DFT results

[PBEsol+DMFT] FeTi2O5 (Cmcm): largest persistent d-electron local moment in the paramagnet = 3.831 μB, largest instantaneous d-shell magnetic moment = 3.860 μB